PET-OMat-S (machine-learned potential) run on La1 Sc2 Y2 (space group P4/mbm, No. 127) finished: cell volume (10 atoms) = 308.1 Å³